First-principles data

[r2SCAN+U shifted to the HSE06 gap] Cs1 F6 Mn1 Pu1 [P312, no. 149]: real part of the refractive index at 589 nm with the electric field perpendicular to c = 1.45, refractive index along the c axis at 589 nm = 1.42